Computed values

| compound | space group | system | theory | remark | result |
|---|---|---|---|---|---|
| O1 Sc1 Y2 Zr1 | P4/mmm | - | r2SCAN | - | unscreened Drude plasma energy 2.50 eV; lowest-energy plasmon 7.76 eV; quasi-static Q_LSPR (−ε_1/ε_2) at 633 nm 0.09; α_s (opaque sample) 47 %; VLT (10 nm film) 34 %; bandwidth of hyperbolic dispersion 0.00 eV |
| Ra4Pd | P2/m | - | r2SCAN+rVV10 | - | resistivity–mean free path product along the worst axis 62.4 ×10⁻¹⁶ Ω m² |
| Au2 Ge1 Se3 | Cmc21 | - | mTASK | - | reciprocal of the direction-averaged inverse hole effective mass 0.790 m_0 |
| iron(II) orthosilicate | I-42d | - | r2SCAN | - | magnetization M 0.0 Bohr magnetons per atom |
| LaPdScTe3 | P21/m | - | r2SCAN + spin-orbit coupling | The undoped crystal's own electrons and holes change the coefficient by 10 μV/K or more up to 10²⁰ per cm³ at 300 K, up to 10²⁰ at 600 K and up to 10²⁰ at 900 K, and the second set's often at heavier doping and lower temperature too. Those values, of which some even have their sign reversed, hang on the overlap, and on giving electrons and holes the same relaxation time. r2SCAN can close a real gap. HSE06 gives these bands no gap | 300 K thermoelectric power (TEP) without doping -3 uV/K; 600 K thermoelectric power (TEP) without doping -11 uV/K; 900 K thermoelectric power (TEP) without doping -25 uV/K |
| melt-quenched amorphous iron-cobalt-tantalum (51 at.% Fe, 34 at.% Co and 15 at.% Ta) | - | - | r2SCAN | a learned potential made the glass; some cells are partly ordered; this method failed its lab check | phonon thermal conductivity at 300 K 0.71 W/(m K) |
| Y3Rh7P4 | C2/m | - | r2SCAN | - | calculated VBM–CBM gap 0.0 eV |
| Ag1 Cl6 Fr2 Tm1 | Fm-3m | - | r2SCAN+rVV10 | - | Bader partial charge averaged over Fr sites 0.89 e; Bader partial charge averaged over Ag sites 0.65 e; Bader partial charge averaged over Tm sites 2.11 e; Bader partial charge averaged over Cl sites -0.76 e |
| C1 K2 Lu1 O7 P1 | P21/m | - | r2SCAN shifted to the HSE06 gap | - | optical absorption edge at 1 μm⁻¹ (direct transitions only) 7.29 eV; calculated E_onset − E_g 1.05 eV; optical absorption edge at 10 μm⁻¹ (direct transitions only) 8.14 eV; α_dir(589 nm) 0.00 per μm; ideal solar cell efficiency η (thickness L = 0.5 μm, direct absorption) 0.0 % |
| C20H10F10 | P-1 | - | HSE06 | - | calculated VBM–CBM gap 2.4 eV |
| Cr3 Mo1 V4 | Pmmm | - | r2SCAN | - | DOS at the Fermi level 0.96 per eV per atom |
| Cr2 Ge1 Te6 | P-31m | - | r2SCAN+rVV10 | - | DOS at the Fermi level 0.47 per eV per atom |
| C7H3Cl2N | C2/m | - | r2SCAN+rVV10 | - | closest C–H contact distance 1.08 Å; closest C–N contact distance 1.16 Å; shortest C–C bond length 1.38 Å; closest C–Cl contact distance 1.72 Å |
| Au1 Cs3 S2 | R-3c | - | r2SCAN+rVV10 | - | average electron effective mass 0.57 m_0 |
| Bi2MoO6(110)/GaAs(100) junction, fit 2 | - | - | r2SCAN+rVV10 | - | W_sep 0.767 J/m^2; shortest interfacial contact distance 1.96 Å; potential step due to the interface dipole -0.773 eV |
| Li2 Mg1 S4 Sn1 | I-4 | - | r2SCAN | - | mass per unit volume 2.66 g/cc; E_compound − E_competing phases -10 meV atom⁻¹; atomization energy per atom 3.71 eV/atom |
| Ga1 P3 Sr3 | Cmce | (201) surface, Sr termination above P, Sr, P, Ga, Sr, P and Sr, from the bulk band edges | HSE06 | - | surface ionisation energy 3.5 eV |
| Br1 Cl1 Hg2 Se1 | C2/m | - | r2SCAN+rVV10 | - | splitting of the top two valence bands 0.09 eV |
| Ti3WCu2 | P4/mmm | - | PBEsol | - | lowest Γ-point phonon frequency excluding acoustic modes (imaginary reported as negative) 101.3 cm⁻¹ |
| CuPt-ordered InAs0.5P0.5 | R3m | O at the As position, in the growth regime where the defect forms most readily | r2SCAN+rVV10 with HSE06 band edges | - | defect formation energy ΔH_D,q (q = +1, E_F = E_V) 1.06 eV; defect formation energy ΔH_D,q (q = 0, E_F = E_V) 1.89 eV |
| Ba4Zn3Al | Pmm2 | - | r2SCAN | - | elastic stiffness constant C44 11.4 GPa; elastic stiffness constant C55 6.6 GPa; elastic stiffness constant C66 7.9 GPa |
| L12 TiPt3 | Pm-3m | (111) surface, slab: large | RPBE | - | DFT (RPBE) adsorption energy for H* -0.42 eV; E_ads of CO (RPBE) -1.25 eV; ΔE(*H) − ΔE(*CO) (GGA-RPBE) 0.83 eV |
| Sb1 Ta4 | I4/m | Sb-121 Mossbauer data | r2SCAN | - | Sb Mössbauer shift δ (w.r.t. InSb) 2.72 mm/s; eQV_zz(Sb) 2.30 mm/s; EFG V_zz (Sb) -5.25 ×10²¹ V/m²; electric field gradient asymmetry η at the antimony nucleus 0.00 |
| O6 Ti1 W1 Zn2 | R3 | - | r2SCAN+U | - | average atomic basin volume of zinc from Bader analysis 9.4 Å^3; average atomic basin volume of titanium from Bader analysis 6.9 Å^3; average atomic basin volume of tungsten from Bader analysis 10.8 Å^3; average atomic basin volume of oxygen from Bader analysis 11.7 Å^3 |